Calculated properties

[DFT-PBEsol] CaGeTe2O8 (R-3m): near-Fermi-level density of states (DOS, window half-width ≈ 0.4 eV) = 0.223 states/eV per atom